Simulation summary

r2SCAN, with the LDA for the positron run on silver tetrathioarsenate in Pmn2_1, #31 finished: positron lifetime in the defect-free lattice = 235 ps